First-principles data

phonons alone in r2SCAN, at 300 K run on A15 RhNb₃ finished: r2SCAN electron mean free path at room temperature = 5.0 nm
phonons alone in r2SCAN, at 300 K run on Sn4P3 [R-3m] finished: r2SCAN electron mean free path at room temperature = 9.8 nm
phonons alone in r2SCAN, at 300 K run on Ca [I4/mmm] finished: r2SCAN electron mean free path at room temperature = 15.7 nm
phonons alone in r2SCAN, at 300 K run on Ni2CuAl [I4/mmm] finished: r2SCAN electron mean free path at room temperature = 25.1 nm